Computed values

crystal, symmetry, case, theory, remark, result
zinc-blende BN, "F-43m, cubic", "interstitial Zn (Zn_i) diffusion, q = +2", DFT-r2SCAN, -, energy barrier for three-dimensional migration 1.50 eV
orthorhombic BaYCuTe3, "Cmcm, orthorhombic", "Cu vacancy migration, ion charge: 1, path: the easiest", HSE06 on a learned potential's paths, -, migration energy barrier 1.41 eV
ZnTe, -, "interstitial Mo (Mo_i) diffusion, q = 0", DFT-r2SCAN, "The search reached its limit of time before it had tried every likely hop, so a lower path is likelier than usual; At the highest saddle the closed shell isn't the lowest electronic state; If the spin changes on the way, to 4 unpaired electrons, the barrier in r2SCAN could be as low as 0.58 eV; If the spin changes on the way, to 4 unpaired electrons, the barrier in HSE06 could be as low as 0.59 eV; If the spin changes on the way, to 2 unpaired electrons, the barrier in r2SCAN in the smaller cell could be as low as 1.16 eV", energy barrier for three-dimensional migration 1.97 eV
tetragonal ZrO2, "P42/nmc, tetragonal", "interstitial F (F_i) diffusion, q = -1", DFT-HSE06, "With this defect the whole of the smaller supercell can distort from the tetragonal structure, and fall in r2SCAN by 0.4 eV", energy barrier for three-dimensional migration 1.18 eV
diamond-cubic C, "Fd-3m, cubic", "interstitial W (W_i) diffusion, q = 0", DFT-HSE06, -, energy barrier for three-dimensional migration 4.21 eV
bulk 2H-WS2, -, "interstitial Cu (Cu_i) diffusion, q = +1", RPA+ on r2SCAN's orbitals, this method missed its lab check, diffusion barrier in the (0 0 1) plane 0.36 eV
LaAlO3, -, "Na migration by the interstitial mechanism, rhombohedral, charge +1", DFT-HSE06, this method missed its lab check, migration barrier in all three dimensions 1.10 eV
SiC, -, "P migration by the interstitial mechanism, 4H, charge +3", DFT-r2SCAN, this method missed its lab check, diffusion barrier in the (0 0 1) plane 1.57 eV